First-principles data

## RaAu2 (P6/mmm, No. 191)
PBE results
net magnetic moment: 0.00 μB/atom

## Lu2YFe3Al3 (R-3m, No. 166)
r2SCAN results
net magnetic moment: 0.48 μB/atom